We ran r²SCAN on L12 Al₃Dy and found that its lightness (L*) is 82, its redness (a*) is -1, its b* value is -3 and its metric chroma C*_ab is 3.

We ran r2SCAN+rVV10 on Rb₂Mo₂O₅(C₂O₄)₂·2H₂O (P2₁/c) and found that its volume per atom is 13.2 A^3/atom.

We ran r²SCAN on P at infinite dilution in manganese cobalt germanide Mn₂CoGe (Imm2) (remark: it replaces Ge) and found that its solution enthalpy at the solid solubility limit is 1.19 eV and its solute-induced volume change is -2.5 Å³ per solute atom.

We ran r²SCAN on Ti2Mo (I4/mmm) and found that its magnetic moment on the titanium atom is 0.36 μB and its magnetic moment on the molybdenum atom is -0.15 μB.